Task: estimate the PET-MAD-S 1.6 (machine-learned potential) result for Rh2W [#69].
Answer: unit-cell volume 173.3 Å³ and number of atoms in the cell 12

Task: estimate the PET-OMAD-S (machine-learned potential) result for HgNa2S2Se2Si [#42].
Answer: unit-cell volume (Z = 4) 829.7 Å³ and volume per atom 25.93 Å³